CsCu (No. 221) was studied in DFT (r2SCAN), where its unit cell volume (Z = 1) equals 79.74 Å³.
FeAuNi (I4mm) was studied in PET-OMat-S (machine-learned potential), where its volume of the unit cell equals 81.62 Å³ and its number of formula units Z equals 2.